Calculated properties

Calculations on NiIr₃Co₄ (C222) with DFT (r2SCAN) (remark: without LO-TO splitting) yield a highest phonon wavenumber at q = 0 (without LO–TO splitting) of 243 1/cm.
Calculations on sodium tellurite (P2₁/c) (at a temperature of 300 K) with DFT (r2SCAN) yield a lattice thermal conductivity along the a axis within a single 100 nm grain of 1.4 W/mK, a phonon thermal conductivity in the b direction inside one 100 nm grain of 1.5 W/mK and an intragrain lattice thermal conductivity along c for a grain size of 100 nm of 1.6 W/mK.
Calculations on HfGeS (P4/nmm) with DFT (r2SCAN) yield a volume-normalised absorption cross-section of a small spherical particle in water over 400–700 nm of 11 μm²/μm³ and a volume-normalised absorption cross-section of a small spherical particle in water over 700–1350 nm of 6.9 μm²/μm³.
Calculations on HfZr5C4 (C2/m) with DFT (r2SCAN) yield an electronic density of states N(EF) with SO coupling of 0.42 per eV per atom and a cohesive energy with SOC of 7.27 eV/atom.
With HSE06 + SOC, we obtain for In₀.₀₆₂₅Al₀.₉₃₇₅As₀.₈₁₂₅P₀.₁₈₇₅/Ge, (110) orientation, at the in-plane lattice constant of GaAs (remark: this method failed a lab check: barrier for electrons) a conduction band offset ΔEc (positive if lower in In₀.₀₆₂₅Al₀.₉₃₇₅As₀.₈₁₂₅P₀.₁₈₇₅) of -0.003 eV.
With DFT (r2SCAN), we obtain for the (110) surface of CsLiCdP2O7 (Pmc21) (ending in 2 Cs over O, from the bulk band edges) a CBM depth below vacuum of 1.7 eV.
With hybrid DFT (HSE06), we obtain for DyCuSn (P6₃/mmc) a Seebeck coefficient at zero doping and 300 K with 1/τ(E) ∝ DOS(E) of 6 μV/K, a Seebeck coefficient at zero doping and 600 K with 1/τ(E) ∝ DOS(E) of 9 μV/K and a Seebeck coefficient at zero doping and 900 K with 1/τ(E) ∝ DOS(E) of 11 μV/K.
With r2SCAN+rVV10, we obtain for amorphous Sb₃₉Se₂₇S₃₄ (remark: a learned potential made the glass) a density of 4.63 g/cm3.
Calculations on Ca₂CoAl₄Ge₂ (I4/mmm) with DFT (r2SCAN) yield a bulk elastic modulus of 75 GPa.
Calculations on Mg₅Ni₆Si (Immm) with DFT (r2SCAN) yield a spectral extent of optical hyperbolicity of 0.00 eV and an average interband ε₂ between 800 and 2500 nm of 22.
Calculations on CoCuBe (P4/mmm) (double counting: fixed, bands: r2scan, kelvin: 600) with r2SCAN+DMFT at 600 K with a fixed double counting, paramagnetic yield an Eg (DMFT, paramagnetic) of 0.0 eV, a DMFT mass enhancement of 1.41, a DMFT-calculated electronic heat capacity coefficient per f.u. of 5.8 mJ/(mol K²), a max. long-lived local moment mz (DMFT, PM phase) of 0.22 μB and a max. local √⟨m_z²⟩ (DMFT) of 1.32 μB.
With DFT (r2SCAN), we obtain for Au₇Ni₃ (C2/m) a density of 16.68 g/cm3, a lattice parameter along the a axis of 14.19 Å and a mean distance d_avg of the 12 nearest atoms from the Au site of 2.808 Å.
With DFT (r2SCAN), we obtain for ordered LaNi₂Sb₀.₅P₁.₅ (P4̄m2) a Sb quadrupolar coupling constant CQ (absolute value) of 341 MHz and a highest NQR transition frequency for Sb of 102 MHz.
With r2SCAN+rVV10, we obtain for Cd8Zn23AuTe32 (P-42m) a shear modulus μ of 17 GPa and a Young modulus of 47 GPa.
Calculations on NaPaI₄ (C2/m) with r2SCAN+rVV10 yield a number of electrons in occupied 6d states per Pa atom of 2.3, a number of electrons in occupied 5f states per Pa atom of 2.0, an occupied Pa 5f band center relative to the valence band maximum of -0.65 eV, a number of electrons in occupied 5p states per I atom of 5.3 and an occupied I 5p band center relative to the valence band maximum of -3.72 eV.
With hybrid DFT (HSE06), we obtain for V₈N (Fm3̄m) (remark: without LO-TO splitting) a highest phonon wavenumber at q = 0 (without LO–TO splitting) of 652 1/cm.
Calculations on TlLiHgTe₂ (I4̄m2) with LC-ωPBE yield a calculated energy band gap of 5.2 eV.
With DFT (r2SCAN), we obtain for SrZn (Pm-3m) a reflectivity at 450 nm of 63 %, a reflectivity at 550 nm of 62 %, a reflectivity at 633 nm of 61 % and a reflectivity at 650 nm of 60 %.
Calculations on Mg₅ZnTe₃Se₃ (R3) with PET-OMat-S+D3(BJ) (machine-learned potential) yield a VRH shear modulus G of 13.45 GPa, a Young's modulus E in the Hill approximation of 36.56 GPa, an elastic stiffness c11 of 63.89 GPa, an elastic stiffness c12 of 37.27 GPa, an elastic stiffness c13 of 30.48 GPa and an elastic stiffness c33 of 64.41 GPa.
Calculations on Rb₂PbBe₂F₈ (R3̄m) with DFT (r2SCAN) yield an E_above_hull of 0.0 meV/atom, a cohesive energy of 4.65 eV/atom, a density of 4.88 g/cm3 and a formation energy per atom including spin-orbit coupling of -3.166 eV/atom.
With hybrid DFT (HSE06), we obtain for Cs₃Ca₂At₂Br₅ (I4/mmm) a calculated energy band gap of 4.7 eV.
With PET-OMat-S (machine-learned potential), we obtain for La₂BiTe (Pmmn) a volume of 36 A^3/atom.
With r2SCAN+rVV10 shifted to the HSE06 gap, we obtain for Sn₂TeI₂ (R3̄m) a calculated onset–gap separation (E_onset − E_gap) of 0.39 eV, a direct absorption onset at α = 10 μm⁻¹ of 1.96 eV, an α_dir(589 nm) of 15 per μm and a photovoltaic efficiency limit of a 0.5 μm film from direct optical transitions of 24.3 %.
With HSE06 + SOC, we obtain for holes in ScMo2O7F (P2/c) a peak thermoelectric power factor per relaxation time at room temperature of 11 ×10¹⁰ W/(m K² s), a peak thermoelectric power factor per relaxation time at 600 K of 28 ×10¹⁰ W/(m K² s) and a peak thermoelectric power factor per relaxation time at 900 K of 42 ×10¹⁰ W/(m K² s).
Calculations on Cs₃Sc₂As₃ (P2₁/m) with r2SCAN+rVV10 shifted to the HSE06 gap yield a refractive index extrapolated to infinite wavelength of 2.48, an optical dielectric constant of 6.14, a refractive index n (λ = 589 nm) of 3.09, a zero-frequency electronic birefringence Δn(0) of 0.166, a birefringence at 589 nm of 0.436 and a direct absorption onset at α = 1 μm⁻¹ of 1.96 eV.
Calculations on Sr₃Mg₂Ag₂Bi₄ (P3̄m1) (-2.4% (0001) biaxial strain) with SCAN0 yield a calculated energy band gap of 0.9 eV.
With DFT (r2SCAN), we obtain for RuNi₂Cu (P6̄m2) (+1% (112̄0) biaxial strain) a lattice parameter along the a axis of 2.589 Å, a unit cell dimension c of 8.189 Å, a density of 9.936 g/cm3, an avg. NN distance rNN of 2.526 Å, a minimum first-shell distance around Ru of 2.533 Å and a largest Ru–ligand distance in the first coordination shell of 2.589 Å.
With DFT (r2SCAN), we obtain for the Au/β-Ga₂O₃(010) interface an interface energy E_int of 1.98 J/m2.
With r2SCAN+U+rVV10, we obtain for C6H13Cl2Fe2NO11 (Cc) an E_above_hull of 101 meV/atom and a density of 1.95 g/cm3.
With DFT (r2SCAN), we obtain for Pd₈Bi₂As (C2/m) an unscreened free-carrier plasma energy ħω_p of 4.07 eV, a lowest of the three principal unscreened plasma energies of 3.14 eV, a −ε1/ε2 at 633 nm of 0.23, an absorptance averaged over the solar spectrum in the opaque limit of 39 %, a luminous transmittance T_lum for a 10 nm thin film of 25 % and a spectral extent of optical hyperbolicity of 0.00 eV.
Calculations on ordered Mg₀.₂Zn₀.₈Se (I4̄m2) (-1.5% (001) biaxial strain) with HISS yield a calculated energy band gap of 3.1 eV.
With rev-vdW-DF2, we obtain for ordered Sb₂AsTe₀.₅S₁.₅ (Cm) (uniaxial strain ∥ [010]: +1.6%, transverse dimensions constant) a strain energy of 1.599 meV/atom and a uniaxial stress (+ tensile, − compressive) of 1.270 GPa.